Within r2SCAN with HSE06 band edges, an arsenic-on-aluminum antisite defect in CuAu-ordered GaAlAs₂ (under the most favorable growth conditions for the defect) is found to have a defect formation energy ΔH_D,q (q = +2, E_F = E_V) of 0.06 eV, a defect formation energy ΔH_D,q (q = +1, E_F = E_V) of 0.56 eV, a defect formation energy ΔH_D,q (q = 0, E_F = E_V) of 1.52 eV, a defect formation energy ΔH_D,q (q = -1, E_F = E_V) of 3.51 eV and a defect formation energy ΔH_D,q (q = -2, E_F = E_V) of 5.58 eV.